{"formula": "tetragonal YAgTe₂", "sg": "P4̄2₁m, no. 113", "xc": "r2SCAN", "rms displacement along one axis (Y, 0 K) [pm]": 4.3, "rms displacement along one axis (Y, 300 K) [pm]": 10.9, "rms displacement along one axis (Ag, 0 K) [pm]": 5.3, "rms displacement along one axis (Ag, 300 K) [pm]": 16.1, "rms displacement along one axis (Te, 0 K) [pm]": 4.0, "rms displacement along one axis (Te, 300 K) [pm]": 11.1}
{"formula": "grossite monocalcium dialuminate", "xc": "r2SCAN", "rms displacement along one axis (O, 0 K) [pm]": 5.6, "rms displacement along one axis (O, 300 K) [pm]": 8.7, "rms displacement along one axis (Al, 0 K) [pm]": 4.4, "rms displacement along one axis (Al, 300 K) [pm]": 7.1, "rms displacement along one axis (Ca, 0 K) [pm]": 4.8, "rms displacement along one axis (Ca, 300 K) [pm]": 8.4}
{"formula": "altaite (lead monotelluride)", "xc": "r2SCAN", "rms displacement along one axis (Te, 0 K) [pm]": 4.2, "rms displacement along one axis (Te, 300 K) [pm]": 10.7, "rms displacement along one axis (Pb, 0 K) [pm]": 4.2, "rms displacement along one axis (Pb, 300 K) [pm]": 13.5}